Task: estimate the r2SCAN shifted to the HSE06 gap result for Na2CuP2O7 (P21/c).
Answer: index of refraction at 589 nm for light polarized perpendicular to the ab-plane 1.56, index of refraction for b-polarized light (589 nm) 1.57 and RI at 589 nm (along a) 1.65

Q: What does r2SCAN shifted to the HSE06 gap+SOC give for orthorhombic RbYbBr3 (Pnma, no. 62)?
A: The RI at 589 nm (along a) is 1.80, the index of refraction for b-polarized light (589 nm) is 1.80 and the refractive index nc at 589 nm is 1.79.